Computed values

Within r2SCAN, hexagonal Sc3Be3Ge2Si (space group P-6m2, no. 187) is found to have a formation energy of -0.6 eV per atom. tetragonal Ti2Cd (space group I4/mmm, no. 139) was studied in PBEsol, where its density of states within about 0.2 eV of the Fermi level equals 0.682 states/eV per atom, its mean Fermi velocity equals 2.792 10⁵ m/s, its shear modulus (Hill average) equals 37.24 GPa, its Young's modulus (Hill average) equals 99.79 GPa, its elastic constant C11 equals 210.0 GPa and its elastic constant C12 equals 31.14 GPa.